Computed values

monoclinic HfTe3(001)/fcc Ni(110) stack; r²SCAN+rVV10; work of separation: 1.62 J/m²; shortest distance across: 2.47 Å; contact potential: 0.80 eV
anti-ThCr2Si2-type La2BiO2(101)/cubic ZnS(110) stack; r²SCAN+rVV10 (remark: this method failed a lab check: work of separation); work of separation: 0.68 J/m²